Computed values

With vdW-DF2, we obtain for AuPtO2 (P2/m, No. 10) a unit cell volume (Z = 2) of 128.2 Å³.

With r²SCAN+rVV10, we obtain for B2OS2 (C2/c, No. 15) a volume of the unit cell (20 atoms) of 359.2 Å³.

Calculations on C12H16CdN2O8 (C2/m, No. 12) with rVV10 yield a cell volume V (78 atoms) of 747.3 Å³.

With PBE+D3, we obtain for PbHgO3 (R32, No. 155) a volume of the conventional unit cell (hexagonal axes, 30 atoms) of 456.3 Å³.